Calculated properties

Crystal  Symmetry  System  Functional  Electronic specific heat coefficient [mJ/(mol K²)]
Cr1 Fe1 Si2  Fm-3m, #225  -  PBEsol+DMFT  17.468
Co1 Rh2  -  thin (0001)-oriented layer, ~13 Å thick ({111} of the parent cubic lattice), outermost Rh replaced by Ir  PBEsol+DMFT  23.319